Calculated properties

monoclinic ordered Sn₀.₅Ge₀.₅S₂ (C2/m, No. 12) was studied in r²SCAN+rVV10 shifted to the HSE06 gap, where its calculated onset energy in excess of the band gap Eg equals 0.45 eV, its energy at which direct absorption first reaches 10 per micrometre equals 2.76 eV, its α_dir(589 nm) equals 0.54 per μm and its theoretical maximum power conversion efficiency of a 0.5 μm thick solar cell from direct absorption equals 15.0 %.

Within GGA-PBEsol, the (001) surface of LaTaO4 (I41/a) (8.6 Å film) is found to have a γ_surf of 0.8 J m⁻².

The (110) face of orthorhombic Zr₄C₃O (Cmmm, No. 65) (outermost layer a half layer of CO, subsurface 2 Zr) was studied in r²SCAN, where its γ_surf equals 2.5 J m⁻².

Within r²SCAN + SOC, tetragonal ScNi₁₅Al₄ (P4/mmm, No. 123) is found to have a spin-only magnetisation of 0.22 T.

P213 CoSi(110) on Fm-3m BaF2(110), fit 2 was studied in r²SCAN+rVV10 (remark: this method failed a lab check: work of separation), where its work of separation equals 0.457 J m⁻².

Within r²SCAN + SOC, rhombohedral Bi₂Te₃ (remark: The undoped crystal's own electrons and holes change the coefficient by 10 μV/K or more up to 10¹⁹ per cm³ at 300 K, up to 10²⁰ at 600 K and up to 10²⁰ at 900 K, and the second set's often at heavier doping and lower temperature too. Those values hang on the gap, and on giving electrons and holes the same relaxation time. r2SCAN usually makes a gap too narrow. HSE06 gives these bands a gap of 0.09 eV) is found to have a Seebeck coefficient at zero doping and T = 300 K of 33 uV/K and a Seebeck coefficient at zero doping and T = 600 K of 13 uV/K.

LaPdSi (P-6m2) was studied in LAK, where its near-Fermi-level density of states (DOS, window half-width ≈ 0.2 eV) equals 0.667 states/eV per atom and its avg. Fermi velocity vF equals 4.293 10⁵ m/s.

monoclinic Sc₆SbSe₅ (C2/m, No. 12) was studied in r²SCAN+rVV10, where its net magnetization equals 0.0 μB per atom.

tetragonal HfMoN (P4/nmm, No. 129) was studied in r²SCAN, where its volume equals 13 Å3/atom.

monoclinic K₂Ru₃O₈ (C2/m, No. 12) was studied in r²SCAN, where its DOS effective mass md* of the conduction band equals 9.1 m₀, its effective density of states for electrons at T = 300 K equals 6.8e+20 per cm³, its energy of the next same-spin conduction band above the lowest conduction band equals 0.01 eV, its hole effective mass mp* equals 5.6 m₀, its mh* (DOS) equals 9.6 m₀ and its effective valence band density of states (300 K) equals 7.4e+20 per cm³.

Within r²SCAN, tetragonal VWFe₂ (P4/mmm, No. 123) is found to have a shear modulus μ of 88.8 GPa, a modulus of elasticity of 229 GPa, a transverse contraction ratio of 0.29, a density ρ of 10.9 g/cm^3, a bulk modulus of elasticity of 179 GPa and a universal elastic anisotropy (AU) of 0.09.

rhombohedral Rb₈HBr₃Cl₄ (R3̄m, No. 166) was studied in r²SCAN+rVV10, where its nearest-neighbour bond length d(Rb–H) equals 3.25 angstrom, its nearest-neighbour bond length d(Rb–Cl) equals 3.26 angstrom and its nearest-neighbour bond length d(Rb–Br) equals 3.37 angstrom.